First-principles data

When cubic cesium cadmium tribromide is calculated with PBE+D3(BJ), the unit cell volume (5 atoms) is 170.4 Å³.